Simulation summary

1. Ca<sub>3</sub>Sr<sub>11</sub> [Immm, #71]: r2SCAN meta-GGA orbital-resolved DOS at E<sub>F</sub> for Sr 4d (eV⁻¹ per Sr atom) 0.76, orbital-resolved DOS at E<sub>F</sub> for Ca 3d (eV⁻¹ per Ca atom) 0.46
2. PdGe14Si17 [Pm]: r2SCAN meta-GGA orbital-resolved DOS at E<sub>F</sub> for Pd 4d (eV⁻¹ per Pd atom) 0.30, orbital-resolved DOS at E<sub>F</sub> for Ge 4s (eV⁻¹ per Ge atom) 0.011, orbital-resolved DOS at E<sub>F</sub> for Ge 4p (eV⁻¹ per Ge atom) 0.058, orbital-resolved DOS at E<sub>F</sub> for Si 3p (eV⁻¹ per Si atom) 0.077